According to r²SCAN+rVV10, RaMn2As2 (I4/mmm) has a m*_DOS (electrons) of 0.83 m_e, an effective DOS Nc (T = 300 K) of 1.9e+19 cm^-3, a separation between the lowest conduction band and the next one of the same spin of 0.12 eV, a valence-band hole effective mass of 0.94 m_e, a valence band DOS mass of 1.6 m_e and a Nv at 300 K of 5.1e+19 cm^-3. According to HSE06 with spin–orbit coupling, CaZn2Sb2 (P-3m1) has an intrinsic thermopower at 600 K with a scattering rate proportional to the density of states of 68 μV K⁻¹ and an intrinsic thermopower at 900 K with a scattering rate proportional to the density of states of 64 μV K⁻¹. According to r²SCAN+U, NpBaCsBr6 (P-31c) has an atomic volume of 47.2 A^3/atom. At the isotropic Eliashberg theory in r²SCAN level, RhNi2Sc8 (C2/m) shows a Tc obtained from the isotropic Eliashberg equations with the r²SCAN functional of 0.2 K. At the r²SCAN level, CoMnS3 (P-1) shows a bulk modulus B0 of 58 GPa. According to r²SCAN+U, V2TiO6 (Cm) (at 300 K) has a frequency at 50% cumulative lattice thermal conductivity of 71 1/cm and a frequency at 90% cumulative lattice thermal conductivity of 219 1/cm. At the WC level, InAl2GaAs2P2 (Cm) (remark: doubtful: it includes the strain energy of another functional's geometry) shows an enthalpy of formation of -0.38 eV atom⁻¹. According to a hydrogen-like model (on r²SCAN+rVV10's band mass), In_Cu in InHg2CuSe4 (Cm) (remark: a hydrogen-like estimate) has a donor ionisation energy EC − ED calculated with HSE06 of 0.01 eV and a HSE06-calculated depth ΔE of the deepest defect level from the closer of Ec and Ev of 0.03 eV. At the PET-OMat-S (machine-learned potential) level, SnNi4U (F-43m) shows an atomic volume of 14.4 A^3/atom. At the r²SCAN level, Mo2P (P21/m) shows a stiffness matrix element C11 of 466 GPa, a stiffness matrix element C12 of 134 GPa, a stiffness matrix element C13 of 177 GPa, a stiffness matrix element C22 of 347 GPa, a stiffness matrix element C23 of 168 GPa and a stiffness matrix element C33 of 475 GPa. At the r²SCAN level, Pd9Ti2Y (P4/mmm) shows an average partial charge on yttrium by Bader partitioning of 1.71 e, an average partial charge on titanium by Bader partitioning of 1.58 e and an average partial charge on palladium by Bader partitioning of -0.54 e. At the r²SCAN level, Pt4PdSr2Si3 (P-4m2) shows a shortest Pt–Si bond length of 2.35 Å, a shortest Pd–Pt bond length of 2.62 Å and a shortest Sr–Pt bond length of 3.20 Å.